DFT results

ZnPd3Zr2 [P4mm] / r2SCAN / L* (CIELAB colour): 74 / CIELAB a* (+ red, − green): -1 / CIE b*: 5 / CIE 1976 a,b chroma: 5
Fe6MgGe6 [P6/mmm] / r2SCAN / L* (CIELAB colour): 76 / CIELAB a* (+ red, − green): 2 / CIE b*: 3 / CIE 1976 a,b chroma: 3